Simulation summary

Q: What does r2SCAN meta-GGA give for monoclinic RaTc$_{2}$O$_{8}$ (space group C2/m, no. 12)?
A: The effective mass of holes at 3° to the a-axis is 1.7 m_e, the hole effective mass at 3° from the normal to the ab plane is 4.6 m_e and the b-axis hole effective mass is 32 m_e.

Task: estimate the r2SCAN meta-GGA result for cubic Ca$_{2}$Si (space group Fm-3m, no. 225).
Answer: cell volume per atom 30.6 Å^3/atom

Q: What does r2SCAN meta-GGA give for LaTiIr2Al (space group I-4m2)?
A: The shear modulus of elasticity is 21.0 GPa, the Young's modulus is 59.9 GPa, the lateral contraction ratio ν is 0.43, the density is 10.3 g/cc, the B is 141 GPa and the elastic anisotropy index Aᵁ is 1.3.

Q: What does r2SCAN+U+rVV10 give for rhombohedral MnTiF$_{6}$·6H$_{2}$O (space group R-3, no. 148)?
A: The main component V$_{zz}$ of the EFG tensor at F is 4.69 ×10²¹ V/m² and the asymmetry parameter of the electric field gradient at F is 0.44.

Task: estimate the r2SCAN meta-GGA result for hexagonal La$_{3}$AuAl$_{3}$Sn$_{2}$ (space group P-62m, no. 189).
Answer: mean net atomic charge of La from Bader analysis 1.36 e, mean net atomic charge of Au from Bader analysis -2.26 e, mean net atomic charge of Al from Bader analysis 0.37 e and mean net atomic charge of Sn from Bader analysis -1.46 e

Task: estimate the r2SCAN meta-GGA result for tetragonal ordered NiGa$_{0.75}$Al$_{0.25}$ (space group P4/mmm, no. 123).
Answer: 3d-projected local density of states at the Fermi level per eV per nickel atom 0.48, 4s-projected local density of states at the Fermi level per eV per gallium atom 0.047, 4p-projected local density of states at the Fermi level per eV per gallium atom 0.23 and 3p-projected local density of states at the Fermi level per eV per aluminum atom 0.22

Task: estimate the r2SCAN+rVV10 result for IrSi(010)/ZrSe$_{3}$(001) (remark: this method failed a lab check: work of separation).
Answer: work of separation 1.22 J m⁻²

Q: What does r2SCAN meta-GGA give for tetragonal LaAlSn$_{2}$ (space group P4/mmm, no. 123)?
A: The 11 component of the elastic stiffness tensor in Voigt notation is 96.2 GPa, the 12 component of the elastic stiffness tensor in Voigt notation is 38.5 GPa, the 13 component of the elastic stiffness tensor in Voigt notation is 46.5 GPa, the 33 component of the elastic stiffness tensor in Voigt notation is 90.6 GPa, the 44 component of the elastic stiffness tensor in Voigt notation is 41.4 GPa and the 66 component of the elastic stiffness tensor in Voigt notation is 40.3 GPa.

Q: What does r2SCAN meta-GGA give for Zr3V3N (space group Fd-3m)?
A: The density of electronic states at ε$_{F}$ is 0.81 per eV per atom.

Q: What does r2SCAN+SOC give for hole-type charge carriers in rhombohedral Cu$_{3}$TaSe$_{3}$S (space group R3m, no. 160)?
A: The Seebeck coefficient α for a doping density of 1e+18/cm³ at 900 K is 742 μV/K, the Seebeck coefficient α for a doping density of 1e+19/cm³ at 900 K is 544 μV/K, the Seebeck coefficient α for a doping density of 1e+20/cm³ at 900 K is 349 μV/K and the Seebeck coefficient α for a doping density of 1e+21/cm³ at 900 K is 171 μV/K.

Q: What does r2SCAN with HSE06 band edges give for ScB$_{2}$/AlGaN$_{2}$(10-10) (remark: this method failed its lab check)?
A: The Schottky barrier to the conduction band is 1.67 eV and the Schottky barrier to the valence band is 2.51 eV.

Task: estimate the r2SCAN meta-GGA result for BaB2S4 (space group Cc).
Answer: position of the strongest Raman peak 398 cm-1, percentage share of the strongest Raman line in the spectrum's area 9, Raman efficiency dS/dΩ of the most intense line 84 ×10⁻⁹ per cm per sr, combined scattering efficiency of all Raman-active modes 930 ×10⁻⁹ per cm per sr and isotropic average of the electronic dielectric tensor 4.53